At the r2SCAN+rVV10 level, C₁₈H₁₈O₄ (space group P-1) shows an electron DOS mass m_de of 13 mₑ, an electron effective density of states (Nc) at 300 K of 1.1e+21 cm⁻³, an energy difference between the first and second conduction bands of 0.00 eV, an effective mass of holes of 4.6 mₑ, a density of states effective mass of holes of 5.4 mₑ and a valence-band effective DOS at 300 K of 3.2e+20 cm⁻³.
According to r²SCAN, the (111) surface of Heusler InAg₂Gd (top layer a half-occupied layer of In, then Ag) has an outward displacement of the outermost In atoms relative to the slab centre of -0.27 Å.
According to HSE06 + spin-orbit coupling, holes in the valence band of In₃CuP₂Te₂ (space group P-4m2) has a maximum PF/τ at 300 K of 5.7 ×10¹⁰ W/(m K² s), a maximum PF/τ at 600 K of 20 ×10¹⁰ W/(m K² s) and a maximum PF/τ at 900 K of 37 ×10¹⁰ W/(m K² s).
At the r2SCAN+rVV10 level, LaAsSe (space group P2₁/m) shows a ΔE_f of -1.80 eV atom⁻¹.
According to r²SCAN, the (001) surface of ThCr2Si2-type Ir₂HoSi₂ (top layer Ho, then Si) has a work function φ of 2.78 eV.
According to r2SCAN+rVV10, the Co (0001)/LaInO₃ (010) (orthorhombic perovskite structure) interface (remark: the interface didn't stay intact) has an interfacial distance of 1.45 Å.
At the LDA level, InZnMg₂ (space group Cmmm) (at the lattice parameters of Mg₂AuIn) (remark: doubtful) shows a mean Fermi velocity ⟨v_F⟩ of 9.881 10⁵ m/s.
According to r2SCAN and r2SCAN+rVV10, Ca₄Sb₂Te (space group I-42d) has an ε_s of 17.0.